DFT results

compound  space group  theory  result
monoclinic Co₃Ni₄Pt₂  C2/m, no. 12  DFT-r2SCAN  energy above the convex hull 34 meV atom⁻¹; cohesion energy 4.97 eV/atom; DOS(EF) 0.86 per eV per atom; bare Sommerfeld coefficient 18.36 mJ/(mol K²); mass density 12.51 g cm⁻³; E_form (SOC) -0.062 eV/atom
rhombohedral Sr₂Pd₆SiP  R3̄m, no. 166  DFT-r2SCAN  energy above the convex hull 31 meV atom⁻¹; cohesion energy 4.41 eV/atom; DOS(EF) 0.43 per eV per atom; bare Sommerfeld coefficient 10.0 mJ/(mol K²); mass density 7.34 g cm⁻³
monoclinic K₃Tl₂PaSe₆  C2/m, no. 12  r²SCAN+rVV10  energy above the convex hull 50 meV atom⁻¹; cohesion energy 3.69 eV/atom; DOS(EF) 0.24 per eV per atom; bare Sommerfeld coefficient 6.8 mJ/(mol K²); mass density 5.68 g cm⁻³; E_form (SOC) -1.139 eV/atom
Sc3Hf5  Pmm2  DFT-r2SCAN  energy above the convex hull 16 meV atom⁻¹; cohesion energy 5.48 eV/atom; DOS(EF) 0.87 per eV per atom; bare Sommerfeld coefficient 16.48 mJ/(mol K²); mass density 9.25 g cm⁻³; E_form (SOC) 0.009 eV/atom
tetragonal TiRh₃Zn₂  P4/mmm, no. 123  DFT-r2SCAN  energy above the convex hull 41 meV atom⁻¹; cohesion energy 4.69 eV/atom; DOS(EF) 0.34 per eV per atom; bare Sommerfeld coefficient 4.74 mJ/(mol K²); mass density 9.82 g cm⁻³
tetragonal MgMnCu₄Al₂  I4₁/amd, no. 141  DFT-r2SCAN  energy above the convex hull 39 meV atom⁻¹; cohesion energy 3.66 eV/atom; DOS(EF) 0.26 per eV per atom; bare Sommerfeld coefficient 4.96 mJ/(mol K²); mass density 6.02 g cm⁻³
rhombohedral Zr₂MnIr₃  R3̄m, no. 166  DFT-r2SCAN  energy above the convex hull 46 meV atom⁻¹; cohesion energy 6.79 eV/atom; DOS(EF) 0.82 per eV per atom; bare Sommerfeld coefficient 11.64 mJ/(mol K²); mass density 13.66 g cm⁻³; E_form (SOC) -0.807 eV/atom
monoclinic Ba₂Pd₆BiTe  C2/m, no. 12  r²SCAN+rVV10  energy above the convex hull 138 meV atom⁻¹; cohesion energy 4.22 eV/atom; DOS(EF) 0.36 per eV per atom; bare Sommerfeld coefficient 8.6 mJ/(mol K²); mass density 8.63 g cm⁻³; E_form (SOC) -0.581 eV/atom